CuScHfS4 (No. 74), niobium atom occupying a hafnium lattice site by r2SCAN with HSE06 band edges => emission width at 300 K (hole capture at charge 0) 0.26 eV
AuNb4Te8 (No. 166) by r2SCAN+rVV10 => calculated band gap 0.00 eV